| Crystal | Symmetry | Functional | Result |
|---|---|---|---|
| Ni3ZnInS2 | R-3m | DFT (r2SCAN) | unit cell volume (hexagonal axes, Z = 3) 319.4 Å³ |
| Co2PtCu4 | P1 | DFT (PBEsol) | unit cell volume (Z = 1) 81.89 Å³ |
| Ni2AgSn | Fm-3m | DFT (PBEsol) | unit cell volume 225.6 Å³; number of atoms in the cell 16; volume per atom 14.10 Å³ |
| La5IrSe4 | I4/mmm | r2SCAN+rVV10 | unit cell volume (20 atoms) 559.0 Å³; volume per atom 27.95 Å³ |
| K2Cu2HfTe4 | C222 | DFT (r2SCAN) | unit cell volume (18 atoms) 550.6 Å³; volume per atom 30.59 Å³ |
| BaAu3GaS4 | I4_1/acd | DFT (r2SCAN) | unit cell volume (144 atoms) 3794 Å³; volume per atom 26.35 Å³ |
| Sn3GeO8 | Cmmm | DFT (PBE) | unit cell volume 284.9 Å³; number of atoms in the cell 24; volume per atom 11.87 Å³ |
| La4Ni2Zn2BC | I4/mmm | TM | unit cell volume (20 atoms) 424.5 Å³ |